First-principles data

formula	symmetry	theory	remark	result
tetragonal Sc2AsPO8	I-4m2	SevenNet-0+D3(BJ) (machine-learned potential)	-	unit cell volume 268.0 Å³; number of formula units Z 2
triclinic CsAg2TcCl8	P-1	r2SCAN+rVV10	-	unit-cell volume 322.1 Å³; number of formula units Z 1; volume per atom 26.84 Å³
cubic calcium boride	Pm-3m	r²SCAN	-	unit-cell volume 70.70 Å³; number of formula units Z 1
HfTiMoCu	P4mm	MACE-MPA-0 (machine-learned potential)	-	volume of the unit cell (Z = 1) 66.18 Å³
orthorhombic WMo2ReS8	Imm2	GFN1-xTB (tight binding)	doubtful: it relaxed to a cell whose proportions differ from the given one's by over 8%	volume of the conventional unit cell 419.0 Å³; number of atoms in the cell 24; volume per atom 17.46 Å³
tetragonal Nb2PtNi	I4/mmm	r2SCAN+rVV10	-	volume of the unit cell 120.2 Å³; number of formula units Z 2
tetragonal YTiSi	P4/nmm	r2SCAN+rVV10	-	unit cell volume (Z = 2) 123.2 Å³
NaCaInF6	P3	GGA-PBEsol	-	cell volume V (9 atoms) 104.4 Å³
ScAlN2	P4/mmm	SevenNet-l3i5 (machine-learned potential)	-	unit cell volume (4 atoms) 40.80 Å³; volume per atom 10.20 Å³
trigonal Pb3Ge2Si	P3m1	MACE-MPA-0 (machine-learned potential)	-	cell volume 187.9 Å³; number of formula units Z 1; volume per atom 31.31 Å³
RbAgPbF6	P312	SevenNet-0 (machine-learned potential)	-	volume of the conventional unit cell (Z = 1) 190.3 Å³
triclinic NaAlP2Se4S2	P1	PET-MAD-S 1.6+D3(BJ) (machine-learned potential)	-	unit-cell volume 229.7 Å³; number of atoms in the cell 10
orthorhombic Al8SiO14	Pmc21	r²SCAN	-	unit-cell volume (Z = 2) 519.3 Å³
hexagonal La2CoCuGe2	P-6m2	PET-OMat-S (machine-learned potential)	-	conventional cell volume (6 atoms) 130.0 Å³
L10 PdZn	-	r²SCAN	-	conventional cell volume 28.03 Å³; number of formula units Z 1
orthorhombic hafnium trialuminide	Fmmm	PET-OMAD-S (machine-learned potential)	-	cell volume V 271.1 Å³; number of formula units Z 4; volume per atom 16.95 Å³
Heusler Cu2ZrIn	-	r²SCAN	-	volume of the conventional unit cell 260.5 Å³; number of atoms in the cell 16
rhombohedral Cu3Au3Nb2Se8	R3m	r2SCANh	-	cell volume V (hexagonal axes) 1214 Å³; number of atoms in the cell 48
MgMn3SeTe3	C2	GGA-PBEsol	-	volume of the unit cell (Z = 2) 451.2 Å³; volume per atom 28.20 Å³
orthorhombic TiP2S6	Fdd2	r2SCANh	-	volume of the conventional unit cell (72 atoms) 1889 Å³; volume per atom 26.24 Å³
hexagonal indium(II) telluride	P63/mmc	r²SCAN	-	unit cell volume (4 atoms) 122.5 Å³
Ba6As2P	P21/c	r2SCAN+rVV10	-	conventional cell volume (Z = 2) 787.0 Å³
orthorhombic SnPtO4	Cmmm	r2SCAN+D3(BJ)-ATM	-	unit cell volume 137.4 Å³; number of atoms in the cell 12; volume per atom 11.45 Å³
orthorhombic barium diiodide	Pnma	GGA-PBE	-	volume of the unit cell (12 atoms) 609.5 Å³; volume per atom 50.79 Å³